Formula & Space group & System & Theory & CBM effective mass [m₀] \\
\hline
Rb8Ga5H15 & Fd-3 & - & r2SCAN & 1.90 \\
Ba$_2$Cu$_2$O$_3$ & C2/m, #12 & - & r2SCAN & 1.00 \\
ordered NaGaSe$_{0.5}$Te$_{1.5}$ & C2, #5 & - & PBEsol & 0.19 \\
C$_{10}$H$_4$N$_4$S$_4$ & P2$_1$/c, #14 & - & rVV10 & 3.43 \\
BaAg$_2$(CO$_3$)$_2$ & P$\bar{3}$, #147 & - & r2SCAN+rVV10 & 0.67 \\
AgAlGeO$_4$ & I$\bar{4}$, #82 & (001) in-plane biaxial strain of +2.4% & r2SCAN & 0.47 \\
CaB$_2$Se$_4$ & Cccm, #66 & - & HISS+SOC & 0.48 \\
ordered MgCl$_{1.5}$Br$_{0.5}$ & Pmm2, #25 & - & MGGAC & 0.42 \\
ordered KRbS$_{0.5}$Se$_{0.5}$ & P4mm, #99 & - & LDA & 0.29 \\
BaAlRuO$_6$ & P312, #149 & - & r2SCAN & 5.90 \\
ordered Hg$_{0.2}$Cd$_{0.8}$F$_2$ & R$\bar{3}$m, #166 & - & r2SCAN & 0.59 \\
ZnIBr$_2$ & P1, #1 & - & r2SCAN+rVV10 & 4.70 \\
Rb$_2$PuBr$_2$Cl$_4$ & C2/m, #12 & - & r2SCAN+rVV10 & 21.00 \\
CaLi$_2$S$_2$ & P$\bar{3}$m1, #164 & - & r2SCAN+D3(BJ) & 0.69 \\
Th(TeO$_3$)$_2$ & P2$_1$/c, #14 & - & r2SCAN & 2.40 \\
SrSnSeO$_6$ & P312, #149 & - & r2SCAN & 0.49 \\